DFT results

| formula | symmetry | method | remark | energy relative to the composition-weighted average of Na2MoF6 and Na2MoCl6 in their P-31m forms [meV atom⁻¹] |
|---|---|---|---|---|
| Cl4F2MoNa2 | C2/m, monoclinic | DFT (PBEsol) | doubtful: the cell and its end members may not have kept one structure | 0.284 |